Computed values

SevenNet-0 (machine-learned potential) gives AgCuS [P4/nmm] (remark: doubtful: it relaxed to a cell whose proportions differ from the given one's by over 8%) a volume of the conventional unit cell of 98.43 Å³, a number of formula units Z of 2 and a volume per atom of 16.40 Å³.

PET-MAD-S 1.6 (machine-learned potential) gives Sc2Rh6B [Fm-3m] a volume of the conventional unit cell (Z = 4) of 508.1 Å³.

DFT (PBEsol) gives ordered InP0.4Sb0.6 [Imm2] a unit cell volume (20 atoms) of 611.9 Å³.

DFT (LDA) gives YMn2Pb2 [I4/mmm] (remark: not the ground state) a cell volume V (10 atoms) of 202.4 Å³.

r2SCAN+SOC predicts that VHfCN [I-4m2] has a unit-cell volume of 169.8 Å³ and a number of formula units Z of 4.

r2SCAN+D3(BJ) gives HfTeSe4 [C2/m] a unit cell volume (Z = 2) of 320.0 Å³.

DFT (r2SCAN) gives La3Si2 [P4/mbm] a unit cell volume of 282.4 Å³ and a number of atoms in the cell of 10.

r2SCAN+rVV10 gives Mg4Se3S [I-42m] a unit cell volume of 401.8 Å³ and a number of formula units Z of 2.